[r2SCAN+rVV10] tetragonal ZrSn2O6 in P42/mnm, tetragonal: unit cell volume (Z = 2) = 221.4 Å³, volume per atom = 12.30 Å³
[SG4] tetragonal RbAlTe2 in I4/mcm, tetragonal: cell volume V = 526.8 Å³, number of formula units Z = 4
[GGA-PBEsol] rhombohedral Li4Fe3CoSe8 in R-3m, rhombohedral: unit-cell volume (hexagonal axes, Z = 3) = 787.1 Å³, volume per atom = 16.40 Å³
[GGA-PBEsol] cubic LuNiP in F-43m, cubic: unit cell volume = 194.2 Å³, number of atoms in the cell = 12
[MACE-MPA-0 (machine-learned potential)] rhombohedral HfZrC2 in R-3m, rhombohedral: unit cell volume (hexagonal axes) = 154.8 Å³, number of formula units Z = 3
[r²SCAN] monoclinic BaCuGaP2 in P21/c, monoclinic: volume of the conventional unit cell = 818.4 Å³, number of atoms in the cell = 40
[r²SCAN] monoclinic SrLaMnSbO6 in Pc, monoclinic: cell volume V = 264.0 Å³, number of formula units Z = 2, volume per atom = 13.20 Å³
[r2SCAN+rVV10] monoclinic Ru2Ag3As5 in C2/m, monoclinic: unit cell volume (Z = 4) = 703.6 Å³
[r²SCAN] hexagonal MoCoSi in P-62m, hexagonal: volume of the conventional unit cell (9 atoms) = 111.8 Å³
[GFN1-xTB (tight binding)] tetragonal Pb3GeSe4 in P4/mmm, tetragonal: unit cell volume (Z = 1) = 193.9 Å³
[GGA-PBEsol] orthorhombic Au8AgIn2 in Immm, orthorhombic: unit-cell volume (22 atoms) = 405.7 Å³
[GGA-PBEsol] orthorhombic Ti2CN in Cmmm, orthorhombic: unit cell volume (8 atoms) = 76.54 Å³
[r2SCAN+rVV10] Tl3IBrF in P21/m: cell volume V = 371.6 Å³, number of formula units Z = 2
[r²SCAN] trigonal Hf14Zr2C9 in P3m1, trigonal: unit cell volume = 394.0 Å³, number of formula units Z = 1
[r²SCAN] orthorhombic Rb2AgO(NO3) in Pmm2, orthorhombic: cell volume = 153.4 Å³, number of formula units Z = 1
[PET-OMat-S (machine-learned potential)] orthorhombic Ru4CoNi3 in Imm2, orthorhombic: volume of the unit cell = 198.8 Å³, number of atoms in the cell = 16
[BLYP] zinc-blende GaSb: unit cell volume (Z = 4) = 256.4 Å³
[r2SCAN+rVV10] BaO6Br2 in C2/c: unit cell volume (Z = 4) = 620.3 Å³, volume per atom = 17.23 Å³
[MACE-MPA-0 (machine-learned potential)] Y2CoS in P21/m: volume of the conventional unit cell = 170.0 Å³, number of atoms in the cell = 8
[rVV10] triclinic C14H14N4O6 in P-1, triclinic: unit cell volume = 334.6 Å³, number of formula units Z = 1
[MACE-MPA-0 (machine-learned potential)] Hg6ZnS7 in I-4m2: volume of the unit cell (28 atoms) = 728.9 Å³
[r²SCAN] cubic Sc3Fe2 in P4132, cubic: unit cell volume (Z = 4) = 369.6 Å³
[PET-MAD-S 1.6 (machine-learned potential)] Zr2TiVAs2 in Immm: unit-cell volume = 207.2 Å³, number of formula units Z = 2
[PET-OMat-S (machine-learned potential)] monoclinic K2Hg3Ge2S8 in C2, monoclinic: cell volume = 839.9 Å³, number of atoms in the cell = 30